Within r2SCAN, quasi-harmonic to first order, at constant pressure, with the electrons' part, if any, ScTi3N4 in #166 is found to have a heat capacity at constant pressure at 300 K by r2SCAN of 151.2 J/(mol K).